DFT-HSE06 gives InAuSb2 (P-4m2) a volume of the conventional unit cell of 252.9 Å³, a number of formula units Z of 2 and a volume per atom of 31.61 Å³.